{"formula": "alpha-BiB3O6", "xc": "r²SCAN", "electric field gradient Vzz at Bi [×10²¹ V/m²]": -54.2, "(Vxx − Vyy)/Vzz at the Bi site": 0.67, "Bi quadrupolar coupling constant CQ (absolute value) [MHz]": 553, "highest-frequency Bi NQR line [MHz]": 88.7}
{"formula": "hexagonal cadmium sulfide (11-20) deposited on Ag2GeS3(100)", "xc": "r2SCAN+rVV10 with HSE06 band edges", "valence band discontinuity ΔEv (positive if higher in the film) [eV]": -0.07, "conduction band discontinuity ΔEc (positive if higher in the film) [eV]": 0.51}
{"formula": "NiTe2O5", "sg": "Pnma", "xc": "r2SCAN+U shifted to the HSE06 gap", "energy at which direct absorption first reaches 1 per micrometre [eV]": 3.89, "calculated onset–gap separation (E_onset − E_gap) [eV]": 0.03, "energy at which direct absorption first reaches 10 per micrometre [eV]": 4.13, "direct absorption coefficient at 589 nm [per μm]": 0.00, "maximum theoretical PV efficiency for a 0.5-micrometer-thick absorber (direct absorption only) [%]": 0.1}
{"formula": "Ca5 Sr4", "sg": "I4/mmm", "xc": "r²SCAN", "Bader partial charge averaged over Sr sites [e]": 0.67, "Bader partial charge averaged over Ca sites [e]": -0.53}
{"formula": "Cu1 Pd3 Sr2", "sg": "R-3m", "xc": "r²SCAN", "ε2^inter(3 eV)": 9.8, "ε2^inter(5 eV)": 6.2}
{"formula": "C14H18N6", "sg": "P-1", "xc": "r2SCAN+rVV10", "energy above the convex hull [meV/atom]": 236, "cohesive energy [eV atom⁻¹]": 4.70, "density ρ [g/cc]": 1.47}
{"formula": "Ge1 O4 Zn2", "sg": "I-42d", "xc": "HSE", "calculated bandgap [eV]": 3.85, "lab value": "Ge1 O4 Zn2 (R-3): band gap = 4.68 eV"}
{"formula": "Mn2 Pd5 Sn1", "sg": "Pbam", "xc": "r²SCAN", "ΔHf [eV atom⁻¹]": -0.52}
{"formula": "F2 Ir1 O1", "sg": "Pca2_1", "xc": "r2SCAN+rVV10", "average Bader volume of Ir [Å^3]": 11.8, "average Bader volume of O [Å^3]": 8.8, "average Bader volume of F [Å^3]": 12.2}
{"formula": "Mn3Co", "sg": "P63/mmc", "xc": "PET-OMat-S (machine-learned potential)", "volume per atom [Å^3/atom]": 10.6}
{"formula": "Fe4 La3 Si4", "sg": "I-43m", "xc": "r²SCAN", "electric field gradient Vzz at La [×10²¹ V/m²]": -24.6, "(Vxx − Vyy)/Vzz at the La site": 0.00, "La quadrupolar coupling constant CQ (absolute value) [MHz]": 122, "highest-frequency La NQR line [MHz]": 26.2, "electric field gradient Vzz at Fe [×10²¹ V/m²]": -3.15, "(Vxx − Vyy)/Vzz at the Fe site": 0.00}
{"formula": "LiAgCl2", "sg": "I-42d", "xc": "r²SCAN", "average Bader volume of Li [Å^3]": 3.6, "average Bader volume of Ag [Å^3]": 24.0, "average Bader volume of Cl [Å^3]": 32.6}
{"formula": "Li2CuRuF8", "sg": "Cmmm", "xc": "r2SCAN+U", "maximum spin moment within an atomic sphere [Bohr magnetons]": 1.16}
{"formula": "As1 O6 Rh2", "sg": "P4_2/mnm", "xc": "r²SCAN", "magnetic moment at the Rh site [Bohr magnetons]": 0.24}
{"formula": "Co4 Mg1 Zr3", "sg": "R-3m", "xc": "r²SCAN", "unscreened plasma energy of the conduction electrons [eV]": 3.79, "lowest plasmon frequency [eV]": 15.46, "solar absorptivity of the opaque material [%]": 48, "visible light transmittance of a 10 nm film [%]": 21, "energy width ΔE of the hyperbolic window [eV]": 0.00, "mean imaginary part of the interband dielectric function from 800 to 2500 nm": 18}
{"formula": "ordered Sn0.75Si0.25O2", "sg": "Immm", "xc": "GGA-PBEsol", "reciprocal of the direction-averaged inverse hole effective mass [m_0]": 1.377, "GH [GPa]": 90.58, "modulus of elasticity (Hill average) [GPa]": 236.8, "maximum zone-centre vibrational frequency of the computational cell [cm⁻¹]": 797.2, "energy of mixing ΔE_mix (reference states: SiO2 and SnO2, both in space group P42/mnm) [meV/atom]": 85.96, "Poisson's ratio (Hill)": 0.307}
{"formula": "Hf1 Ni4", "sg": "I4/m", "xc": "GGA-PBEsol", "softest optical mode frequency at q = 0 (negative if unstable) [cm⁻¹]": 150.4}
{"formula": "Ba1 Mg1 P1 Ru1", "sg": "P4/nmm", "xc": "r2SCAN+rVV10", "R at λ = 450 nm [%]": 35, "R at λ = 550 nm [%]": 41, "R at λ = 633 nm [%]": 49, "R at λ = 650 nm [%]": 49}
{"formula": "F5 K1 Na1 Nb1 O1", "sg": "P4/nmm", "xc": "HSE", "calculated lowest direct bandgap [eV]": 6.50, "calculated band gap including spin-orbit coupling [eV]": 6.50}
{"formula": "SrCoF6", "sg": "R-3", "xc": "r2SCAN+U", "remark": "has imaginary modes", "lowest phonon frequency ω_min (imaginary shown as negative) [cm⁻¹]": -38, "frequency of the highest phonon mode [cm⁻¹]": 690, "highest long-wavelength LO phonon frequency ωLO [cm⁻¹]": 689}
{"formula": "BaMnRhO6", "sg": "P312", "xc": "r2SCAN+SOC", "orbital moment of O for c-axis magnetisation [Bohr magnetons]": 0.005, "orbital magnetic moment of oxygen with spins along [1 −1 0] [Bohr magnetons]": 0.003}
{"formula": "Zr2Al2O7 glass", "case": "In substitutional on Al (In_Al), mean over sites", "xc": "HSE", "remark": "this method failed its lab check; a learned potential made the glass", "E(0/1-) - E_VBM [eV]": 4.63, "E_CBM - E(0/1-) [eV]": 0.65, "E(1-/2-) - E_VBM [eV]": 4.02, "E_CBM - E(1-/2-) [eV]": 1.25, "E(0/2-) - E_VBM [eV]": 4.32, "E_CBM - E(0/2-) [eV]": 0.95}
{"formula": "Mn1 O6 W1 Zn2", "sg": "P1", "case": "spins up-up-down", "xc": "HSE", "magnetic moment [μB/atom]": 0.17}
{"formula": "Al7 Si5 U4", "sg": "I4/mmm", "xc": "r²SCAN", "ε2^inter(3 eV)": 17, "ε2^inter(5 eV)": 10}